First-principles data

At the r2SCAN+U+rVV10 level, monoclinic MnCO7S (space group P21/m, no. 11) shows a highest spin moment in any atom-centred sphere of 2.76 μB. At the r2SCAN+U level, monoclinic CeLiKBr5 (space group C2/c, no. 15) shows a highest spin moment in any atom-centred sphere of 1.01 μB, an avg. spin splitting (VBM − 1 eV to VBM) of 0.000 eV, an average spin splitting in the lowest 1 eV of unoccupied states of 0.002 eV and a ΔE (lowest non-altermagnetic order minus lowest altermagnetic order) of 0.0 meV per magnetic atom. According to r2SCAN, monoclinic IrAgF6 (space group C2/m, no. 12) has a highest spin moment in any atom-centred sphere of 0.83 μB. According to r2SCAN, monoclinic Co2Y2La (space group C2/c, no. 15) has a highest spin moment in any atom-centred sphere of 1.13 μB, an avg. spin splitting (VBM − 1 eV to VBM) of 0.083 eV, an average spin splitting in the lowest 1 eV of unoccupied states of 0.078 eV, a maximum spin polarisation of the current of 36 % and a ΔE (lowest non-altermagnetic order minus lowest altermagnetic order) of 1.4 meV per magnetic atom. At the r2SCAN level, orthorhombic Sn2MnS4 (space group Cmmm, no. 65) shows a highest spin moment in any atom-centred sphere of 4.19 μB. At the r2SCAN level, MnAuZn3 (space group Cmcm) shows a highest spin moment in any atom-centred sphere of 3.96 μB. At the r2SCAN level, RbPdRhF6 (space group Imma) shows a highest spin moment in any atom-centred sphere of 1.36 μB, an avg. spin splitting (VBM − 1 eV to VBM) of 0.029 eV, an average spin splitting in the lowest 1 eV of unoccupied states of 0.043 eV and a ΔE (lowest non-altermagnetic order minus lowest altermagnetic order) of 3.1 meV per magnetic atom. According to r2SCAN+rVV10, monoclinic V2GaBiS6 (space group P21/m, no. 11) has a highest spin moment in any atom-centred sphere of 1.72 μB. According to r2SCAN+rVV10, orthorhombic Sn2ULiS5 (space group Cmc21, no. 36) has a highest spin moment in any atom-centred sphere of 1.22 μB and a ΔE (lowest non-altermagnetic order minus lowest altermagnetic order) of -7.2 meV per magnetic atom. At the r2SCAN level, CrPd2Pt8 (space group C2/m) shows a highest spin moment in any atom-centred sphere of 2.89 μB. At the r2SCAN level, trigonal RuAlSrO6 (space group P312, no. 149) shows a highest spin moment in any atom-centred sphere of 0.53 μB. According to r2SCAN, PdZrF6 (space group R-3) has a highest spin moment in any atom-centred sphere of 1.47 μB. According to r2SCAN+U, Sr2MnNbO6 (space group I4/m) has a highest spin moment in any atom-centred sphere of 3.30 μB and a ΔE (lowest non-altermagnetic order minus lowest altermagnetic order) of -0.9 meV per magnetic atom. According to r2SCAN, orthorhombic CuRh3V2 (space group Cmmm, no. 65) has a highest spin moment in any atom-centred sphere of 1.05 μB. At the r2SCAN+rVV10 level, monoclinic PuCu2Tl2Te4 (space group C2/m, no. 12) shows a highest spin moment in any atom-centred sphere of 4.75 μB. According to r2SCAN, tetragonal TiZrSi (space group P4/nmm, no. 129) has a highest spin moment in any atom-centred sphere of 0.65 μB.